Zn3Cd3Se2Te4 [P3m1] by PET-MAD-S 1.6 (machine-learned potential) -> compression modulus 44 GPa
cubic Nb(110)/monoclinic BeP$_{2}$(11$\bar{1}$) stack by r2SCAN+rVV10 with HSE06 band edges (remark: this method failed a lab check: a barrier's change between two metals on one substrate) -> Schottky barrier to the conduction band 0.77 eV, Schottky barrier to the valence band 0.78 eV
Hf$_{9}$Ta$_{2}$NbO$_{3}$ [P$\bar{3}$m1] by r²SCAN -> lattice parameter a 6.260 Å, cell length c 7.673 Å, ρ 13.45 g/cm3, mean nearest-neighbor separation 2.396 Å, smallest first-neighbour distance of oxygen 2.213 Å, maximum first-shell bond length around oxygen 2.215 Å
Cs$_{3}$TbEr$_{2}$Se$_{6}$ [C2/m] by r2SCAN+rVV10 -> E$_{f}$ -2.04 eV per atom